DFT results

* Zn₂TiO₄ (Imma), hydrogen interstitial: r²SCAN, against HSE06's band edges position of the defect's donor level below E_CBM 0.37 eV, depth of the defect's deepest level from the nearer band edge 0.37 eV, H⁺ interstitial formation energy at the valence band edge -1.18 eV
* SnO (001) (P4/nmm)/Si (100) (Fd3̄m), coincidence cell 2: r²SCAN+rVV10 closest atomic contact across the interface 2.60 Å, interface dipole -0.663 eV
* VPd₅Zn₄ (P4/mmm): r²SCAN net magnetization 0.00 Bohr magnetons per atom
* MgNbCu₄ (F4̄3m): MS0 average volume per atom 13.4 Å³/atom
* Sr2PtSn3 (Fmmm): r²SCAN d_NN(Pt–Sn) 2.59 Å, d_NN(Sr–Sn) 3.53 Å
* HfTiSnO₆ (P4₂nm): r²SCAN hull distance 51 meV atom⁻¹, cohesion energy 6.43 eV/atom, crystallographic density D_x 6.96 g/cm^3, energy of formation including the spin-orbit interaction -2.944 eV/atom
* Mg₄CuO₅ (I4/mmm), (110)-oriented surface, 8.4 Å film: HSE06 (remark: doubtful) conduction band minimum below the vacuum level 3.25 eV
* Y4AlTe3 (Cmmm): r²SCAN+rVV10 d_NN(Y–Al) 2.91 Å, d_NN(Y–Te) 3.07 Å